compound  symmetry  method  result
LiCoCr4O8  F-43m  r2SCAN+U  cell volume V (Z = 4) 566.7 Å³; volume per atom 10.12 Å³
Ba2LaBiO6  R-3  r²SCAN  conventional cell volume (hexagonal axes) 511.9 Å³; number of formula units Z 3; volume per atom 17.06 Å³
Cs2RuF2Br4  I4/mmm  PBEsol  conventional cell volume (Z = 2) 565.4 Å³
Li4WO5  I4  r²SCAN  unit cell volume 176.6 Å³; number of formula units Z 2
PdSn  P63/mmc  r²SCAN  volume of the conventional unit cell (Z = 2) 80.48 Å³
Ti2SiAsTe2  P-4m2  optB88-vdW  conventional cell volume 128.9 Å³; number of formula units Z 1
Zr2Pt2Se7Te  P3m1  rev-vdW-DF2  cell volume 284.0 Å³; number of formula units Z 1
CdInPS  R3m  MACE-MPA-0 (machine-learned potential)  unit-cell volume (hexagonal axes) 316.1 Å³; number of atoms in the cell 12
CuZnBi  F-43m  PET-OMat-S (machine-learned potential)  cell volume (Z = 4) 250.8 Å³
MoCrAl4  Pmmm  r²SCAN  unit cell volume (Z = 1) 90.18 Å³; volume per atom 15.03 Å³
Sn2Ge2S2TeSe  Pm  rVV10  unit-cell volume 214.9 Å³; number of atoms in the cell 8
SrMg2V2O8  R3m  HSE06  unit cell volume (hexagonal axes, Z = 3) 485.6 Å³
Cs4HfSiP4  C2  r2SCAN+rVV10  volume of the unit cell (Z = 2) 676.6 Å³
NbWHf2O8  Immm  PBEsol  cell volume V 287.1 Å³; number of formula units Z 2
In2Se2S3  C2/m  rev-vdW-DF2  cell volume 352.4 Å³; number of atoms in the cell 14
GeSb2Te4 (GST124)  I-4m2  PBE  unit cell volume 450.4 Å³; number of atoms in the cell 14
IrIn5  Pmma  r2SCAN+rVV10  unit cell volume (12 atoms) 269.0 Å³; volume per atom 22.42 Å³
PtPdNiSi3  Pm  r²SCAN  unit cell volume (Z = 2) 161.0 Å³
K4ZnAs2  R-3m  r²SCAN  cell volume V (hexagonal axes, 21 atoms) 765.0 Å³
Pd5SiP  P4/mmm  BLYP  conventional cell volume 111.5 Å³; number of formula units Z 1
CsS  P-6m2  PET-MAD-S 1.6 (machine-learned potential)  volume of the unit cell (4 atoms) 155.2 Å³; volume per atom 38.80 Å³
V2CrGa  P4/mmm  r²SCAN  unit cell volume (Z = 1) 54.48 Å³
BaZnAsO  P-3m1  r²SCAN  unit cell volume (Z = 2) 174.6 Å³; volume per atom 21.82 Å³
Nb2Mn3Co  R-3m  r²SCAN  unit cell volume (hexagonal axes) 229.7 Å³; number of formula units Z 3; volume per atom 12.76 Å³